{"compound": "BaY₂PtO₅", "space_group": "No. 127", "system": "evaluated at temperature T = 600 K", "method": "DFT-r2SCAN", "third-order anharmonic force in classically sampled thermal configurations as a percent of the harmonic force": 21, "four-phonon share of heat-carrying phonon scattering in per cent": 17, "percentage of lattice thermal conductivity from wave-like tunnelling": 35}
{"compound": "CaPd₆Al₁₂", "space_group": "No. 166", "method": "DFT-r2SCAN", "ħω_p [eV]": 2.16, "root-mean-square Fermi velocity [×10⁵ m/s]": 3.66, "resistivity–mean free path product (ρλ) [×10⁻¹⁶ Ω m²]": 44.8, "smallest intraband plasma frequency [eV]": 2.10, "maximum plasma frequency [eV]": 2.27, "ρλ product along the best axis [×10⁻¹⁶ Ω m²]": 40.7}